DFT results

r2SCAN with HSE06 band edges gives a silicon-on-nitrogen antisite (Si_N) in orthorhombic MgSiN2 in Pna21 (site 4a at 0.11 0.16 0.42) (remark: further charges may be stable) a zero-phonon line for hole capture in charge state -1 of 2.96 eV, a relaxation energy E_rel (hole capture, initial charge -1) of 0.64 eV, an average phonon energy ⟨ħω⟩ for hole trapping at a defect of charge -1 of 74 meV, a Huang–Rhys factor (lower bound) for hole capture in the -1 charge state of 8.7, a classical nonradiative hole-trapping barrier (defect charge -1 before capture) of 2.09 eV and a vertical emission energy for radiative hole capture by the -1 state of 2.32 eV.

r2SCAN with HSE06 band edges gives a substitutional silicon impurity at the vanadium site (Si_V) in columbite-type MgV2O6 (remark: further charges may be stable) a zero-phonon transition energy for electron capture by the q = 0 defect of 2.18 eV, an E_rel (e⁻ capture at q = 0) of 0.95 eV, an average vibrational quantum for electron capture by a centre of charge 0 of 62 meV, a lower bound on the HR factor for electron capture at charge 0 of 15.4, a classical ΔEb for nonradiative electron capture at charge 0 of 0.40 eV and a luminescence band maximum for radiative capture of an electron by the defect with charge 0 of 1.23 eV.

r2SCAN+rVV10 with HSE06 band edges gives a substitutional chromium impurity at the molybdenum site (Cr_Mo) in bulk Janus 3R-MoSeS a zero-phonon line for hole capture in charge state -1 of 0.80 eV and an average phonon energy ⟨ħω⟩ for hole trapping at a defect of charge -1 of 28 meV.

r2SCAN with HSE06 band edges gives a substitutional carbon impurity at the nitrogen site (C_N) in Ca3HfZr2N6 in C2/m (site 4i at 0.17 0 0.06) (remark: further charges may be stable) a zero-phonon transition energy for electron capture by the q = 0 defect of 0.81 eV, an E_rel (e⁻ capture at q = 0) of 0.41 eV, an average vibrational quantum for electron capture by a centre of charge 0 of 54 meV, a lower bound on the HR factor for electron capture at charge 0 of 7.6, a classical ΔEb for nonradiative electron capture at charge 0 of 0.10 eV and a luminescence band maximum for radiative capture of an electron by the defect with charge 0 of 0.40 eV.

r2SCAN with HSE06 band edges gives a substitutional carbon impurity at the oxygen site (C_O) in clinocervantite (SbO2) (site 8f at 0.19 0.45 0.68) a zero-phonon transition energy for electron capture by the q = 0 defect of 1.82 eV, an E_rel (e⁻ capture at q = 0) of 0.83 eV, an average vibrational quantum for electron capture by a centre of charge 0 of 49 meV, a lower bound on the HR factor for electron capture at charge 0 of 17.1, a classical ΔEb for nonradiative electron capture at charge 0 of 0.30 eV and a luminescence band maximum for radiative capture of an electron by the defect with charge 0 of 0.99 eV.

r2SCAN with HSE06 band edges gives a substitutional germanium impurity at the arsenic site (Ge_As) in Ga2Al2As2O9 in Pbam a zero-phonon transition energy for electron capture by the q = 0 defect of 2.87 eV, an E_rel (e⁻ capture at q = 0) of 1.40 eV, an average vibrational quantum for electron capture by a centre of charge 0 of 64 meV, a lower bound on the HR factor for electron capture at charge 0 of 22.0 and a luminescence band maximum for radiative capture of an electron by the defect with charge 0 of 1.47 eV.

r2SCAN with HSE06 band edges gives an arsenic-site vacancy (V_As) in wurtzite GaAs (remark: further charges may be stable) a zero-phonon transition energy for electron capture by the q = -2 defect of 0.69 eV, an E_rel (e⁻ capture at q = -2) of 0.36 eV, an average vibrational quantum for electron capture by a centre of charge -2 of 16 meV, a lower bound on the HR factor for electron capture at charge -2 of 21.7, a classical ΔEb for nonradiative electron capture at charge -2 of 0.08 eV and a luminescence band maximum for radiative capture of an electron by the defect with charge -2 of 0.33 eV.

r2SCAN with HSE06 band edges gives a substitutional europium impurity at the zinc site (Eu_Zn) in Zn2GeSiN4 in P21 (site 2a at 0.08 0 0.37) a zero-phonon line for hole capture in charge state 0 of 2.39 eV, a relaxation energy E_rel (hole capture, initial charge 0) of 0.39 eV, an average phonon energy ⟨ħω⟩ for hole trapping at a defect of charge 0 of 79 meV, a Huang–Rhys factor (lower bound) for hole capture in the 0 charge state of 4.9, a classical nonradiative hole-trapping barrier (defect charge 0 before capture) of 2.58 eV and a vertical emission energy for radiative hole capture by the 0 state of 2.00 eV.

r2SCAN with HSE06 band edges gives an oxygen-site vacancy (V_O) in ringwoodite (Mg2SiO4) a zero-phonon line for hole capture in charge state 0 of 3.57 eV.

r2SCAN+rVV10 with HSE06 band edges gives a substitutional nitrogen impurity at the oxygen site (N_O) in Sr4As2O in I4/mmm (remark: further charges may be stable) a zero-phonon transition energy for electron capture by the q = 0 defect of 1.38 eV, an E_rel (e⁻ capture at q = 0) of 0.32 eV, an average vibrational quantum for electron capture by a centre of charge 0 of 24 meV, a lower bound on the HR factor for electron capture at charge 0 of 13.4, a classical ΔEb for nonradiative electron capture at charge 0 of 0.89 eV and a luminescence band maximum for radiative capture of an electron by the defect with charge 0 of 1.07 eV.

r2SCAN with HSE06 band edges gives a substitutional sulfur impurity at the nitrogen site (S_N) in Si2(CN2)N2 in Aea2 (site 8b at 0.03 0.09 0.06) a zero-phonon transition energy for electron capture by the q = +1 defect of 3.15 eV, an E_rel (e⁻ capture at q = +1) of 1.41 eV, an average vibrational quantum for electron capture by a centre of charge +1 of 102 meV, a lower bound on the HR factor for electron capture at charge +1 of 13.9, a classical ΔEb for nonradiative electron capture at charge +1 of 0.54 eV and a luminescence band maximum for radiative capture of an electron by the defect with charge +1 of 1.74 eV.

r2SCAN+rVV10 with HSE06 band edges predicts that a tellurium-site vacancy (V_Te) in CaAl2Te4 in P4/nbm has a zero-phonon transition energy for electron capture by the q = +2 defect of 1.06 eV, an E_rel (e⁻ capture at q = +2) of 0.90 eV, an average vibrational quantum for electron capture by a centre of charge +2 of 7 meV, a lower bound on the HR factor for electron capture at charge +2 of 138.6 and a classical ΔEb for nonradiative electron capture at charge +2 of 0.01 eV.

r2SCAN with HSE06 band edges predicts that a substitutional oxygen impurity at the phosphorus site (O_P) in HgPbP14 in Pnma (site 8d at 0.14 0.05 0.14) has a zero-phonon line for hole capture in charge state -1 of 1.05 eV and a relaxation energy E_rel (hole capture, initial charge -1) of 0.74 eV.

r2SCAN with HSE06 band edges gives a substitutional sodium impurity at the aluminum site (Na_Al) in wurtzite AlN in P63mc (remark: further charges may be stable) a zero-phonon transition energy for electron capture by the q = -1 defect of 3.33 eV, an E_rel (e⁻ capture at q = -1) of 0.71 eV, an average vibrational quantum for electron capture by a centre of charge -1 of 80 meV, a lower bound on the HR factor for electron capture at charge -1 of 8.8, a classical ΔEb for nonradiative electron capture at charge -1 of 2.44 eV and a luminescence band maximum for radiative capture of an electron by the defect with charge -1 of 2.63 eV.

r2SCAN with HSE06 band edges predicts that Nd on Ca's site in beta-Ca2SiO4 in P21/c (site 4e at 0.02 0.0 0.3) has a zero-phonon line for hole capture in charge state 0 of 5.75 eV, a relaxation energy E_rel (hole capture, initial charge 0) of 1.35 eV, an average phonon energy ⟨ħω⟩ for hole trapping at a defect of charge 0 of 66 meV, a Huang–Rhys factor (lower bound) for hole capture in the 0 charge state of 20.4, a classical nonradiative hole-trapping barrier (defect charge 0 before capture) of 3.59 eV and a vertical emission energy for radiative hole capture by the 0 state of 4.40 eV.

r2SCAN with HSE06 band edges predicts that a substitutional manganese impurity at the aluminum site (Mn_Al) in Al2Se3 in Cc (site 4a at 0 0.07 0) has a zero-phonon transition energy for electron capture by the q = 0 defect of 2.26 eV, an E_rel (e⁻ capture at q = 0) of 0.29 eV, an average vibrational quantum for electron capture by a centre of charge 0 of 35 meV and a luminescence band maximum for radiative capture of an electron by the defect with charge 0 of 1.98 eV.